Computed values

r²SCAN+rVV10 predicts that PdGeSe [Pmn2_1] has a unit cell volume of 114.4 Å³ and a number of formula units Z of 2.